PtCrO4 in I41md
functional: DFT (r2SCAN)
volume of the conventional unit cell (Z = 4): 244.3 Å³

Co4Ir in I4/m
functional: DFT-PBEsol
volume of the conventional unit cell: 110.2 Å³
number of formula units Z: 2